Computed values

Rb2PuO2Br4 in C2/m by r²SCAN+rVV10 -> formation energy relative to the convex hull 77 meV per atom, atomisation energy per atom 3.93 eV per atom, volumetric mass density 4.73 g/cc, formation energy with SOC -2.076 eV per atom
Tl₂GeTe₄ in Pnma by r²SCAN+rVV10 -> K_0 25 GPa
Cs₂AuCl₅ in I4mm by r²SCAN+rVV10 -> average QTAIM atomic volume of Cs 36.9 Å³, average QTAIM atomic volume of Au 20.4 Å³, average QTAIM atomic volume of Cl 30.1 Å³
Ba₂Cu₂ThS₅ in C2/m by r²SCAN -> formation energy relative to the convex hull 0.0 meV per atom, atomisation energy per atom 5.07 eV per atom, volumetric mass density 5.49 g/cc, formation energy with SOC -1.813 eV per atom
PdGa₂ in Fm-3m by r²SCAN (remark: without LO-TO splitting) -> ω_max(Γ) 178 cm-1
Ba₂Ta₂O₇ in Imma, +1.2% [001]/[010] shear strain by vdW-DF2 -> ΔE vs. the undeformed cell 0.624 meV per atom, shear component of the stress tensor 1.055 GPa
amorphous Ge39Te34S27 by r²SCAN with HSE06's shift (remark: a learned potential made the glass) -> n at 1550 nm 3.570
rutile germania, point defect Al_{Ge} by HSE -> acceptor ionization energy (-/0) 0.24 eV, trap depth E_c − E_t (-/0) 3.50 eV
Zn₃TeSe₂ in Cc, point defect V_{Se}, 4a site at x = 0.39, y = 0.42, z = 0.13, growth conditions giving the lowest defect formation energy by r²SCAN+rVV10 with HSE06 band edges (remark: further charges may be stable) -> defect formation energy at mid-gap 2.19 eV
Zr₄MnFeZn₂ in P4/mmm, m/n superlattice, m = 1, n = 1 by r²SCAN -> 589 nm reflectivity 55.93 %, n(589 nm) 3.637, optical constant k at λ = 589 nm 3.393, n(193 nm) 1.182, optical constant k at λ = 193 nm 2.300
Ir2ZnAl in I4/mmm by WC -> electronic density of states near the Fermi level (within about 0.4 eV) 0.324 states/eV per atom
Sc₅Ni₄Ge₆ in Immm by r²SCAN -> average QTAIM atomic volume of Sc 11.3 Å³, average QTAIM atomic volume of Ni 15.2 Å³, average QTAIM atomic volume of Ge 20.8 Å³